## trigonal MgTa2S4 [P-3m1, #164]
r2SCAN+rVV10 results
magnetic moment: 0.00 μB per formula unit

## Ni2O [Pn-3m]
r²SCAN results
magnetic moment: 0.00 μB per formula unit

## trigonal HfZrMoS6 [P-31c, #163]
r2SCAN+D3(BJ) results
remark: doubtful: the cells may be in different spin or electronic states, so their differences needn't come from the stated change; another spin order may be lower
magnetic moment: 2.00 μB per formula unit

## Cs2LiMnBr6 [P-3m1]
r2SCAN+U+rVV10 results
magnetic moment: 4.0 μB per formula unit

## tetragonal Ba2LaRh [P4/nmm, #129]
r2SCAN+rVV10 results
remark: the magnetic order is undecided
magnetic moment: 0.06 μB per formula unit

## Sc4NiZn [F-43m]
r²SCAN results
magnetic moment: 1.00 μB per formula unit

## tetragonal Ti4CrWGa4 [P4/m, #83]
GGA-PBEsol results
remark: another spin order may be lower
magnetic moment: 2.35 μB per formula unit

## tetragonal BaMo4N5 [P4/mmm, #123]
r²SCAN results
magnetic moment: 0.00 μB per formula unit

## orthorhombic MgCoO2 [Pmn2_1, #31]
PBE+U results
remark: not the ground state
magnetic moment: 3.00 μB per formula unit

## monoclinic K2PdF4 [C2/m, #12]
r²SCAN results
magnetic moment: 0.00 μB per formula unit

## rhombohedral BaRuCl6 [R-3m, #166]
r2SCAN+rVV10 results
magnetic moment: 0.00 μB per formula unit

## LaYCF [R-3m]
r²SCAN results
magnetic moment: 0.00 μB per formula unit

## trigonal DyZr2N3 [P-3m1, #164]
r²SCAN results
remark: another spin order may be lower
magnetic moment: 4.69 μB per formula unit

## trigonal AgCrTe2 [P-3m1, #164]
AM05 results
remark: another spin order may be lower
magnetic moment: 3.10 μB per formula unit

## cubic TaRuFe4 [F-43m, #216]
r²SCAN results
magnetic moment: 11.00 μB per formula unit

## Ta2Re2S3Te5 [P3m1]
HSE results
remark: doubtful; another spin order may be lower
magnetic moment: 2.87 μB per formula unit